[r2SCAN+U] Ni3IrO5 (Pca2_1, No. 29): max. atomic moment = 1.66 Bohr magnetons, magnetisation μ0M = 0.00 T, absolute value of the spin polarization at EF = 0.00 %, energy advantage of parallel spin alignment over the best alternative arrangement = -86 meV per magnetic atom
[r2SCAN] La7V8O24 (P1, No. 1) (remark: the magnetic order is undecided): max. atomic moment = 1.26 Bohr magnetons, magnetisation μ0M = 0.07 T, energy advantage of parallel spin alignment over the best alternative arrangement = -26 meV per magnetic atom
[r2SCAN] antiperovskite Ca3GeN (remark: the magnetic order is undecided): max. atomic moment = 0.30 Bohr magnetons, magnetisation μ0M = 0.06 T, absolute value of the spin polarization at EF = 44 %, energy advantage of parallel spin alignment over the best alternative arrangement = 2 meV per magnetic atom
[r2SCAN] MgHfMn2 (P1, No. 1) (remark: the magnetic order is undecided): max. atomic moment = 3.63 Bohr magnetons, magnetisation μ0M = 0.02 T, absolute value of the spin polarization at EF = 18 %, energy advantage of parallel spin alignment over the best alternative arrangement = -143 meV per magnetic atom
[r2SCAN+U+rVV10] Cu2VO5 (P2_1/c, No. 14): max. atomic moment = 0.65 Bohr magnetons, magnetisation μ0M = 0.00 T, energy advantage of parallel spin alignment over the best alternative arrangement = -7 meV per magnetic atom
[r2SCAN+rVV10] La2Yb2Te5 (Pnma, No. 62) (remark: the magnetic order is undecided): max. atomic moment = 0.12 Bohr magnetons, magnetisation μ0M = 0.01 T, absolute value of the spin polarization at EF = 68 %, energy advantage of parallel spin alignment over the best alternative arrangement = 2 meV per magnetic atom
[r2SCAN] V3Fe3Sn4 (Cm, No. 8) (remark: the magnetic order is undecided): max. atomic moment = 2.81 Bohr magnetons, magnetisation μ0M = 0.18 T, absolute value of the spin polarization at EF = 2 %
[r2SCAN+rVV10] CuTaWO7 (P2_1/c, No. 14): max. atomic moment = 0.96 Bohr magnetons, magnetisation μ0M = 0.00 T, energy advantage of parallel spin alignment over the best alternative arrangement = -66 meV per magnetic atom
[r2SCAN+rVV10] Y3GaO (Cmcm, No. 63): max. atomic moment = 0.11 Bohr magnetons, magnetisation μ0M = 0.00 T, absolute value of the spin polarization at EF = 0.00 %
[PBEsol] Y2MnAl3 (R-3m, No. 166): max. atomic moment = 2.94 Bohr magnetons, magnetisation μ0M = 0.29 T, absolute value of the spin polarization at EF = 2 %, energy advantage of parallel spin alignment over the best alternative arrangement = 9 meV per magnetic atom
[r2SCAN+U] HfV2O5 (R-3m, No. 166): max. atomic moment = 1.55 Bohr magnetons, magnetisation μ0M = 0.00 T, energy advantage of parallel spin alignment over the best alternative arrangement = -6 meV per magnetic atom
[r2SCAN+rVV10] Ba2CuO2Br2 (I4/mmm, No. 139): max. atomic moment = 0.49 Bohr magnetons, magnetisation μ0M = 0.00 T, energy advantage of parallel spin alignment over the best alternative arrangement = -66 meV per magnetic atom
[r2SCAN] Pt2TcO6 (P-31m, No. 162): max. atomic moment = 1.56 Bohr magnetons, magnetisation μ0M = 0.00 T, energy advantage of parallel spin alignment over the best alternative arrangement = -45 meV per magnetic atom
[r2SCAN+U] CrVO3 (R3c, No. 161) (remark: the magnetic order is undecided): max. atomic moment = 2.39 Bohr magnetons, magnetisation μ0M = 0.00 T, energy advantage of parallel spin alignment over the best alternative arrangement = -28.6 meV per magnetic atom
[PBEsol] NiAl2O4 (P4122): max. atomic moment = 1.52 Bohr magnetons, magnetisation μ0M = 0.00 T, energy advantage of parallel spin alignment over the best alternative arrangement = -14 meV per magnetic atom
[r2SCAN] TiTa2AgZnSn2Ge (Cm, No. 8) (remark: the magnetic order is undecided): max. atomic moment = 0.33 Bohr magnetons, magnetisation μ0M = 0.01 T, absolute value of the spin polarization at EF = 6 %, energy advantage of parallel spin alignment over the best alternative arrangement = 1 meV per magnetic atom